First-principles data

Calculations on MgPbO2 (magnesium lead oxide) (P4/nmm) with rev-vdW-DF2 yield a cell volume V (8 atoms) of 146.1 Å³.

Calculations on Sc3IrC (scandium iridium carbide) (Pm-3m) with DFT (PBE) yield a cell volume V (Z = 1) of 85.95 Å³.

Calculations on Cs3CuCd2F9 (cesium copper cadmium fluoride) (C2/m) with r2SCAN meta-GGA yield a cell volume V of 504.6 Å³ and a number of formula units Z of 2.

Calculations on Cu4Cd2Ge2SeSTe6 (Cm) with r2SCAN meta-GGA yield a cell volume V of 855.0 Å³ and a number of atoms in the cell of 32.

Calculations on SnSiO4 (Cmmm) with rigid-ion Morse (force field) yield a cell volume V of 121.0 Å³ and a number of formula units Z of 2.

With r2SCAN meta-GGA, we obtain for Y3ScAs4 (P2/c) a cell volume V of 379.0 Å³ and a number of atoms in the cell of 16.

Calculations on WMoSe3Te (P3m1) with rev-vdW-DF2 yield a cell volume V (12 atoms) of 260.4 Å³.

Calculations on WCoGe (tungsten cobalt germanide) (Pnma) with MACE-MPA-0 (machine-learned potential) yield a cell volume V of 159.3 Å³ and a number of formula units Z of 4.

Calculations on Mn4Co8Al3Ge (R-3m) with r2SCAN meta-GGA yield a cell volume V (hexagonal axes, 48 atoms) of 545.8 Å³.

With r2SCAN meta-GGA, we obtain for IrNiCuAl3 intermetallic (Cmcm) a cell volume V of 313.8 Å³ and a number of atoms in the cell of 24.

With r2SCAN meta-GGA, we obtain for Ni3Cu intermetallic (I4/mmm) a cell volume V of 85.68 Å³, a number of formula units Z of 2 and a volume per atom of 10.71 Å³.

With rVV10, we obtain for Ba5Ta4O15 (barium tantalum oxide) (P-3m1) a cell volume V of 354.5 Å³ and a number of atoms in the cell of 24.

With r2SCAN meta-GGA, we obtain for LiCu2F6 (lithium copper fluoride) (P321) (remark: doubtful: two programs disagree under PBEsol) a cell volume V (Z = 1) of 93.01 Å³.

With r2SCAN meta-GGA, we obtain for SrRh6Si4 (P-6m2) a cell volume V of 161.7 Å³ and a number of formula units Z of 1.

With r2SCAN+rVV10, we obtain for KB5C (P4mm) a cell volume V of 69.65 Å³ and a number of atoms in the cell of 7.

Calculations on CuCd2InS4 (copper cadmium indium sulfide) (I-42m) with HISS yield a cell volume V of 370.0 Å³, a number of formula units Z of 2 and a volume per atom of 23.12 Å³.

With r2SCAN+rVV10, we obtain for La2ONAt (C2/m) a cell volume V of 494.6 Å³ and a number of formula units Z of 4.

Calculations on fcc Ir (Fm-3m) with DFT (PBE) yield a cell volume V of 57.79 Å³ and a number of atoms in the cell of 4.

Calculations on HfAuZn2 intermetallic (F-43m) with r2SCAN meta-GGA yield a cell volume V of 266.0 Å³ and a number of atoms in the cell of 16.

With r2SCAN meta-GGA, we obtain for MgZn3Al3 intermetallic (P63/m) a cell volume V (Z = 2) of 225.7 Å³ and a volume per atom of 16.12 Å³.

Calculations on Ga2InAsSb2 (P3m1) with DFT (PBEsol) yield a cell volume V of 171.4 Å³ and a number of formula units Z of 1.

With DFT (PBEsol), we obtain for hcp Mg (P63/mmc) a cell volume V of 45.01 Å³, a number of atoms in the cell of 2 and a volume per atom of 22.51 Å³.

Calculations on LuTaO4 (Cmmm) with DFT (PBEsol) (remark: doubtful) yield a cell volume V (12 atoms) of 150.7 Å³.

Calculations on VSiC2 (R3m) with r2SCAN meta-GGA yield a cell volume V (hexagonal axes) of 131.0 Å³ and a number of atoms in the cell of 12.

Calculations on BaSrZnWO6 (F-43m) with r2SCAN+rVV10 yield a cell volume V of 515.2 Å³ and a number of atoms in the cell of 40.

With MACE-MPA-0 (machine-learned potential), we obtain for InBN2 (P3m1) a cell volume V of 42.49 Å³ and a number of atoms in the cell of 4.

With PET-OMat-S (machine-learned potential), we obtain for C11Si (Cm) a cell volume V (Z = 2) of 155.8 Å³ and a volume per atom of 6.493 Å³.

With PET-MAD-S 1.6 (machine-learned potential), we obtain for HgInAlTe4 (I-4) a cell volume V of 488.0 Å³ and a number of formula units Z of 2.

With DFT (PBE), we obtain for Si2O3F2 (Fdd2) a cell volume V (56 atoms) of 959.3 Å³.

With r2SCAN meta-GGA, we obtain for PtGa intermetallic (Pnma) a cell volume V (Z = 4) of 133.6 Å³ and a volume per atom of 16.70 Å³.

With DFT (PBEsol), we obtain for MnNb2O6 (Pbcn) a cell volume V (36 atoms) of 410.8 Å³.

With r2SCAN meta-GGA, we obtain for LaRh2P2 (lanthanum rhodium phosphide) (I4/mmm) a cell volume V (10 atoms) of 166.8 Å³.